Calculated properties

PBE gives Ge3Ni2Pt4 (space group Amm2, no. 38) an average volume per atom of 14.9 Å³ per atom.